Simulation summary

When CuIn2Se4 (C2/m) is calculated with r2SCAN+rVV10, the average volume per atom is 23.5 Å3/atom.
When Li2EuSiSe4 (I-42m) is calculated with DFT-HSE06, the calculated band gap E_g is 2.49 eV.